| Crystal | Space group | Method | Result |
|---|---|---|---|
| hexagonal As<sub>3</sub>Mn<sub>3</sub>Sr | P6<sub>3</sub>/m | r2SCAN meta-GGA | energy above hull 108 meV/atom; cohesive energy 3.55 eV/atom; states at Fermi level 0.16 per eV per atom; unenhanced Sommerfeld coefficient 2.59 mJ/(mol K²); density 5.48 g/cm³ |
| monoclinic Co<sub>3</sub>P<sub>2</sub>Ti | C2/m | r2SCAN meta-GGA | energy above hull 87 meV/atom; cohesive energy 4.98 eV/atom; states at Fermi level 0.34 per eV per atom; unenhanced Sommerfeld coefficient 4.86 mJ/(mol K²); density 6.88 g/cm³ |
| monoclinic CaS<sub>8</sub>Zr<sub>4</sub> | C2/m | r2SCAN meta-GGA | energy above hull 14 meV/atom; cohesive energy 5.64 eV/atom; states at Fermi level 0.40 per eV per atom; unenhanced Sommerfeld coefficient 12.2 mJ/(mol K²); density 3.47 g/cm³ |
| orthorhombic B<sub>7</sub>NiTa<sub>3</sub> | Cmcm | r2SCAN meta-GGA | energy above hull 132 meV/atom; cohesive energy 7.09 eV/atom; states at Fermi level 0.30 per eV per atom; unenhanced Sommerfeld coefficient 7.7 mJ/(mol K²); density 11.32 g/cm³; formation energy with spin-orbit coupling -0.551 eV/atom |
| tetragonal Pd<sub>2</sub>Ti<sub>3</sub>Zr | P4mm | r2SCAN meta-GGA | energy above hull 14 meV/atom; cohesive energy 5.11 eV/atom; states at Fermi level 0.73 per eV per atom; unenhanced Sommerfeld coefficient 10.32 mJ/(mol K²); density 7.30 g/cm³ |
| cubic AuZn<sub>2</sub>Zr | F-43m | r2SCAN meta-GGA | energy above hull 53 meV/atom; cohesive energy 3.39 eV/atom; states at Fermi level 0.32 per eV per atom; unenhanced Sommerfeld coefficient 3.04 mJ/(mol K²); density 10.28 g/cm³; formation energy with spin-orbit coupling -0.392 eV/atom |
| orthorhombic IrRu<sub>2</sub>V | Amm2 | r2SCAN meta-GGA | energy above hull 28 meV/atom; cohesive energy 6.38 eV/atom; states at Fermi level 0.96 per eV per atom; unenhanced Sommerfeld coefficient 9.08 mJ/(mol K²); density 13.63 g/cm³; formation energy with spin-orbit coupling -0.291 eV/atom |
| Sr6PdAg2 | P21/c | r2SCAN meta-GGA | energy above hull 25 meV/atom; cohesive energy 2.56 eV/atom; states at Fermi level 0.66 per eV per atom; unenhanced Sommerfeld coefficient 13.95 mJ/(mol K²); density 3.99 g/cm³ |
| cubic FeNbSn | F-43m | r2SCAN meta-GGA | energy above hull 86 meV/atom; cohesive energy 4.81 eV/atom; states at Fermi level 0.34 per eV per atom; unenhanced Sommerfeld coefficient 2.43 mJ/(mol K²); density 8.09 g/cm³; formation energy with spin-orbit coupling -0.026 eV/atom |
| CoZn2Al6 | P-62m | r2SCAN meta-GGA | energy above hull 75 meV/atom; cohesive energy 3.34 eV/atom; states at Fermi level 0.32 per eV per atom; unenhanced Sommerfeld coefficient 6.84 mJ/(mol K²); density 4.41 g/cm³ |
| rhombohedral CaGa<sub>12</sub>Pd<sub>6</sub> | R-3m | r2SCAN meta-GGA | energy above hull 51 meV/atom; cohesive energy 3.69 eV/atom; states at Fermi level 0.20 per eV per atom; unenhanced Sommerfeld coefficient 8.7 mJ/(mol K²); density 7.77 g/cm³ |
| orthorhombic Fe<sub>5</sub>Ir<sub>6</sub>Ru | Immm | r2SCAN meta-GGA | energy above hull 57 meV/atom; cohesive energy 6.15 eV/atom; states at Fermi level 0.65 per eV per atom; unenhanced Sommerfeld coefficient 18.5 mJ/(mol K²); density 15.81 g/cm³; formation energy with spin-orbit coupling -0.119 eV/atom |
| YPd2In | P63/mmc | r2SCAN meta-GGA | energy above hull 0.0 meV/atom; cohesive energy 4.56 eV/atom; states at Fermi level 0.58 per eV per atom; unenhanced Sommerfeld coefficient 5.44 mJ/(mol K²); density 8.56 g/cm³ |
| orthorhombic La<sub>2</sub>Ni<sub>2</sub>Rh | Immm | r2SCAN meta-GGA | energy above hull 51 meV/atom; cohesive energy 4.96 eV/atom; states at Fermi level 0.85 per eV per atom; unenhanced Sommerfeld coefficient 9.95 mJ/(mol K²); density 8.46 g/cm³ |
| triclinic MgO<sub>12</sub>W<sub>4</sub> | P1 | r2SCAN+U | energy above hull 97 meV/atom; states at Fermi level 0.09 per eV per atom; unenhanced Sommerfeld coefficient 3.7 mJ/(mol K²); density 7.48 g/cm³ |
| monoclinic Ca<sub>2</sub>Ge<sub>3</sub>Pt | Cm | r2SCAN meta-GGA | energy above hull 97 meV/atom; cohesive energy 4.30 eV/atom; states at Fermi level 0.24 per eV per atom; unenhanced Sommerfeld coefficient 3.42 mJ/(mol K²); density 6.68 g/cm³; formation energy with spin-orbit coupling -0.712 eV/atom |